| Crystal | Symmetry | Method | Cell volume per atom [Å³/atom] |
|---|---|---|---|
| TiNbCu2Ge4 | P4mm, tetragonal | r2SCAN | 15 |